Calculated properties

compound; symmetry; theory; result
CrIrSi2; P21/c; r2SCAN; "cell volume V 219.7 Å³; number of atoms in the cell 16"
Cu3AlGa2S6; C2/m; PET-OMAD-S (machine-learned potential); "unit cell volume 448.7 Å³; number of atoms in the cell 24; volume per atom 18.69 Å³"
tetragonal TiRhAl6; P4/mmm, #123; HISS; unit cell volume (Z = 1) 118.2 Å³
monoclinic PbSi7; Cm, #8; PBEsol; "conventional cell volume 351.8 Å³; number of formula units Z 2"
hexagonal Mn3Ir; P63/mmc, #194; r2SCAN; "volume of the unit cell (Z = 2) 113.0 Å³; volume per atom 14.13 Å³"
CeCo3B2; P6/mmm; vdW-DF2; cell volume (6 atoms) 71.10 Å³
monoclinic manganese tungstate; P2/c, #13; LAK; "cell volume 140.8 Å³; number of atoms in the cell 12; volume per atom 11.73 Å³"
monoclinic Nb4Pd; C2/m, #12; PBEsol; unit cell volume (Z = 2) 168.3 Å³
orthorhombic LaPt2GeSn; Pmm2, #25; PBEsol; "volume of the conventional unit cell 206.9 Å³; number of formula units Z 2"
cubic HgRh2S4; Fd-3m, #227; r2SCAN; unit-cell volume (56 atoms) 1065 Å³
trigonal SnPdTe3Se; P3m1, #156; PBEsol; cell volume V (Z = 1) 152.8 Å³
Rb2PdF3Br; Amm2; SevenNet-0 (machine-learned potential); "cell volume V 342.9 Å³; number of atoms in the cell 14"
orthorhombic Nb2W3C3N2; Amm2, #38; r2SCAN; "conventional cell volume 211.8 Å³; number of atoms in the cell 20; volume per atom 10.59 Å³"
BaRhO6Br; P312; vdW-DF; "conventional cell volume (Z = 1) 145.0 Å³; volume per atom 16.11 Å³"
rhombohedral Sn4Te3Se; R3m, #160; PET-OMat-S (machine-learned potential); "cell volume V (hexagonal axes) 779.0 Å³; number of formula units Z 3"
triclinic AgHgAt2; P-1, #2; r2SCAN+rVV10; "cell volume V 285.8 Å³; number of formula units Z 2"
orthorhombic Ti2PtPd; Cmmm, #65; r2SCAN+rVV10; "conventional cell volume 121.5 Å³; number of atoms in the cell 8"
delta′-niobium nitride; P63/mmc, #194; rSCAN; volume of the conventional unit cell (Z = 2) 44.12 Å³
YAgSe2; P3m1; PET-OMAD-S+D3(BJ) (machine-learned potential); unit-cell volume (Z = 1) 97.24 Å³
trigonal Ta2NbV3C3; P3m1, #156; PBEsol; "cell volume V 109.8 Å³; number of formula units Z 1"
rutile hafnium oxide; P42/mnm, #136; PET-OMat-S (machine-learned potential); cell volume V (Z = 2) 76.18 Å³
monoclinic Ta4VCN4; Cm, #8; r2SCAN; "unit cell volume 211.0 Å³; number of atoms in the cell 20; volume per atom 10.55 Å³"
hexagonal LaCuSb; P63/mmc, #194; HSE06; "cell volume V 148.7 Å³; number of formula units Z 2"
CuAgSi4P6; Cm; r2SCAN; cell volume (24 atoms) 446.7 Å³
cubic Sc3SbTe3; I4132, #214; r2SCAN+rVV10; "volume of the unit cell (Z = 8) 1592 Å³; volume per atom 28.42 Å³"
SnGe3O8; P2; PET-OMat-S (machine-learned potential); "unit cell volume 122.8 Å³; number of atoms in the cell 12; volume per atom 10.24 Å³"
MgCd2ZnSSe3; Pm; PET-OMAD-S (machine-learned potential); "unit cell volume 201.9 Å³; number of atoms in the cell 8; volume per atom 25.23 Å³"
HgPb4Se4Te; I4mm; GFN1-xTB (tight binding); "unit cell volume (Z = 2) 528.7 Å³; volume per atom 26.44 Å³"
HfAgSn2; I-4m2; r2SCAN; volume of the unit cell (Z = 2) 169.4 Å³
tetragonal Au2AgSn; P4/mmm, #123; PBEsol; unit cell volume (Z = 1) 74.80 Å³
orthorhombic CsRbTe3; Cmc21, #36; PBEsol; "volume of the conventional unit cell 818.5 Å³; number of atoms in the cell 20"
hexagonal Ba2CuAu; P63/mmc, #194; CHGNet 0.3.0 (machine-learned potential); "cell volume 307.3 Å³; number of atoms in the cell 8; volume per atom 38.42 Å³"